DFT results

Within hybrid DFT (HSE06), SrPH in P2₁/m is found to have a calculated smallest direct band-gap energy Eg,dir of 1.60 eV and a calculated band-gap energy (incl. SOC) of 1.45 eV.
Within r2SCAN+rVV10, C13H15NO3 in Cc is found to have a number of 2p electrons per nitrogen atom in filled states of 3.3 and a DOS-weighted average of E − E_VBM over occupied N 2p states of -5.85 eV.
Within DFT (r2SCAN), β-quartz-type aluminium phosphate is found to have an energy above the ground-state hull of 14 meV/atom, a cohesive energy (E_coh) of 5.90 eV/atom and a ρ of 2.37 g/cm3. In experiments on AlPO4 (berlinite, P3121), the density is 2.618 g/cm³ (calculated from X-ray cell).
Sr2RhBiN in P4/mmm was studied in r2SCAN+rVV10, where its net magnetic moment μ equals 0.00 μ_B/atom.